Simulation summary

crystal  space group  case  method  remark  static ε_r
BeZnSe2  No. 122  +4.5% shear, axes [110] and [001]  GGA-PBEsol  -  9.2
BaTeF6  No. 43  -  r²SCAN  -  7.9
Al4InCuSe8  No. 5  -  r²SCAN  -  8.9
AuBa2P  No. 160  -  r2SCAN and r2SCAN+rVV10  -  15.0
Ag2MgSiTe4  No. 121  -  GGA-PBEsol  doubtful  11.9
Mg3Ba2H10  No. 12  -  r²SCAN  -  13.5
ordered Zr0.5Ti0.5PtSi  No. 115  -0.8% biaxial strain parallel to (100)  r2SCAN+D3(BJ)  -  20.1
Sr3Ba3As2PBr3  No. 8  +3.6% biaxial strain parallel to (010)  r²SCAN  -  14.4
HgHo2O4  No. 12  -  r²SCAN  -  13.5
Na2YAuI5Br  P1  -  GGA-PBEsol  -  8.0
beta-Sr2SiO4  P21/c  -  r²SCAN  -  12.3
foordite tin niobate  -  -  r²SCAN  -  106.0
AgMnV2O7  C2  -  r2SCAN+U and HSE06  -  15.9
Sr3SiO  No. 62  -  r²SCAN  -  26.9
NH4LiBeF4  No. 33  -  r²SCAN  -  5.7
CoMgP4O12  No. 15  -  r2SCAN+U and HSE06  -  5.5